DFT-r2SCAN run on Zr2Co3Ga (P63/mmc), dilute Hf solute finished: E_sol(Hf) = -0.56 eV, solution enthalpy ΔH_sol of Hf at the solid solubility limit = 0.15 eV, change in supercell volume due to one Hf atom = -1.2 Å³